compound; symmetry; theory; result
B3P2Bi; No. 156; PBEsol; "unit cell volume 170.5 Å³; number of atoms in the cell 12"
hafnium zirconate (HfZrO4); No. 6; MACE-MPA-0 (machine-learned potential); volume of the conventional unit cell (6 atoms) 69.33 Å³
InTiCl3; No. 62; r2SCAN+rVV10; cell volume V (Z = 4) 496.8 Å³
α-titanium; -; r2SCAN; volume of the unit cell (2 atoms) 34.61 Å³
InAl2P3; No. 36; PET-OMat-S (machine-learned potential); unit cell volume (Z = 4) 539.9 Å³
NaSrSbCl6; No. 149; MACE-MPA-0+D3(BJ) (machine-learned potential); "unit cell volume 262.5 Å³; number of formula units Z 1"
magnesium chromate(VI) (MgCrO4); No. 63; r2SCAN; "volume of the conventional unit cell 289.3 Å³; number of formula units Z 4; volume per atom 12.06 Å³"
magnesium tin nitride (MgSnN2); No. 141; PET-OMat-S (machine-learned potential); unit cell volume (Z = 4) 184.3 Å³
Mn2Al; No. 139; r2SCAN; "volume of the unit cell 81.06 Å³; number of atoms in the cell 6"
ZnZrIrNi; F-43m; SevenNet-l3i5 (machine-learned potential); "volume of the conventional unit cell 247.0 Å³; number of atoms in the cell 16"
HgInF; No. 129; r2SCAN; unit-cell volume (6 atoms) 130.4 Å³
K2NiGeO4; No. 7; PBE+U; "unit-cell volume (16 atoms) 253.8 Å³; volume per atom 15.86 Å³"
BaInF5; No. 26; r2SCAN; volume of the unit cell (Z = 4) 404.9 Å³
Be2CON2; No. 194; r2SCAN+rVV10; "conventional cell volume (36 atoms) 318.2 Å³; volume per atom 8.840 Å³"
Ti2S3Te; No. 156; HSE06+D3(BJ); "unit-cell volume 116.8 Å³; number of formula units Z 1"
Cd2ZnS3; Imm2; LDA; volume of the unit cell (Z = 2) 268.0 Å³